Calculations on orthorhombic CaY2Pd (Cmcm, No. 63) with r²SCAN yield a cell volume V (16 atoms) of 466.4 Å³ and a volume per atom of 29.15 Å³.
With Stillinger-Weber (force field), we obtain for Zn2TeS (P-4m2) a cell volume V of 96.93 Å³ and a number of formula units Z of 1.
With r2SCAN+rVV10, we obtain for orthorhombic Ni3Cu3Ga2 (Pmmm, No. 47) a cell volume V of 90.97 Å³ and a number of formula units Z of 1.
With MACE-MPA-0 (machine-learned potential), we obtain for orthorhombic Ta2O5 (Pmmn, No. 59) a cell volume V (14 atoms) of 198.8 Å³.
Calculations on wurtzite GaP (P63mc) with GGA-PBE yield a cell volume V (Z = 2) of 83.45 Å³.
Calculations on triclinic Ge2Bi5 (P1, No. 1) with r2SCAN+rVV10 yield a cell volume V of 2315 Å³ and a number of atoms in the cell of 70.
Calculations on rhombohedral ScBiFe2O6 (R3, No. 146) with GGA-PBEsol yield a cell volume V (hexagonal axes, Z = 3) of 327.9 Å³ and a volume per atom of 10.93 Å³.
Calculations on trigonal HgZnSeS (P3m1, No. 156) with PET-OMat-S+D3(BJ) (machine-learned potential) yield a cell volume V of 96.94 Å³, a number of formula units Z of 1 and a volume per atom of 24.23 Å³.